DFT results

1. Sc₂BC₂ (I4/mmm): WC calculated band-gap energy 0.00 eV